formula, space group, method, remark, result
SrScSb, P4/nmm, r2SCAN+rVV10, -, total magnetization 1.73 μB per formula unit
Li2MnOsO6, R3, r²SCAN, the magnetic order is undecided, magnetic moment per formula unit 0.00 μB